Simulation summary

crystal  space group  theory  result
CuZn2AlSe4  I-42m  r2SCAN  quadrupole coupling size (Zn) 0.612 MHz; highest NQR line (Zn) 0.184 MHz; field gradient Vzz (Al) -0.088 ×10²¹ V/m²; field gradient's asymmetry (Al) 0.00; quadrupole coupling size (Al) 0.311 MHz; highest NQR line (Al) 0.093 MHz
NiIrZn  I4mm, #107  r2SCAN  quadrupole coupling size (Zn) 7.87 MHz; highest NQR line (Zn) 2.36 MHz
LiTlMnBr4  I-4, #82  r²SCAN+U+rVV10  quadrupole coupling size (Br) 87.9 MHz; highest NQR line (Br) 45.6 MHz
Ba2CaPd4In3  P-4m2, #115  r2SCAN  quadrupole coupling size (Ca) 3.33 MHz; highest NQR line (Ca) 0.713 MHz